Formula & Symmetry & System & Theory & Cell volume per atom [Å3/atom] \\
\hline
PdNd2O4 & I4/mmm & - & DFT-r2SCAN & 14 \\
BaSrNiGe & R3m & - & r2SCAN+rVV10 & 33 \\
Zr2Al & I4/mcm & +3% uniaxial strain along [100] & EAM (force field) & 21 \\
ZrxCe1−xO2 (x = 0.486) & Fm-3m & disordered solid solution & DFT-r2SCAN & 12 \\
ZrBa2GeO6 & Fm-3m & - & BEEF-vdW & 14 \\
Ag3Ca2F8 & C2/m & - & DFT-r2SCAN & 14 \\
Sc4PAsSb2 & P2/m & - & DFT-r2SCAN & 22 \\
Fe6SiGe2 & P-62m & - & DFT-PBEsol & 12 \\